{"formula": "orthorhombic Cu5PtPd2", "sg": "Cmmm", "xc": "PBEsol", "unit-cell volume (Z = 2) [Å³]": 204.3}
{"formula": "MoRh", "sg": "P4/mmm", "xc": "vdW-DF2", "unit-cell volume (Z = 1) [Å³]": 31.69}